Simulation summary

r2SCAN with spin–orbit coupling predicts that negative charge carriers (e⁻) in Ta₂ZnO₆ (C2/m, #12) has a Seebeck coefficient at 600 K and a carrier concentration of 1e+18 cm⁻³ of -824 μV K⁻¹, a Seebeck coefficient at 600 K and a carrier concentration of 1e+19 cm⁻³ of -626 μV K⁻¹, a Seebeck coefficient at 600 K and a carrier concentration of 1e+20 cm⁻³ of -428 μV K⁻¹ and a Seebeck coefficient at 600 K and a carrier concentration of 1e+21 cm⁻³ of -232 μV K⁻¹.